First-principles data

Co2NiPt (space group Pmma, orthorhombic) | rMS-RPBEl | total spin moment 4.75 μB per formula unit
Hf3P4V (space group P3m1, trigonal) | HSE06 (remark: other calculations of this phase find no net moment) | total spin moment 2.10 μB per formula unit